DFT results

tetragonal Sn$_3$Pd$_{12}$Cr in P4/mmm / DFT (r2SCAN) / average net Bader charge per Cr atom 1.03 e / average net Bader charge per Pd atom -0.30 e / average net Bader charge per Sn atom 0.88 e
orthorhombic Ga$_2$Ag$_3$Ca in Cmmm / DFT (r2SCAN) / average net Bader charge per Ca atom 1.43 e / average net Bader charge per Ag atom -0.44 e / average net Bader charge per Ga atom -0.06 e
tetragonal Pd$_{12}$VCa$_3$ in P4/mmm / DFT (r2SCAN) / average net Bader charge per Ca atom 1.33 e / average net Bader charge per V atom 1.29 e / average net Bader charge per Pd atom -0.44 e
monoclinic CrMgSi$_2$O$_6$ in P2$_1$/c / r2SCAN+U / average net Bader charge per Mg atom 1.77 e / average net Bader charge per Cr atom 1.52 e / average net Bader charge per Si atom 3.32 e / average net Bader charge per O atom -1.66 e